DFT results

Compound & Symmetry & Method & Switching barrier upper bound [meV/atom] & Polar well depth upper bound [meV/atom] & Ideal switching field upper bound [MV/cm] & Non-polar reference's energy above the crystal [meV/atom] \\
\hline
BaInAlF6 & P3m1, #156 & r2SCAN & 345 & 94.1 & 103 & 345 \\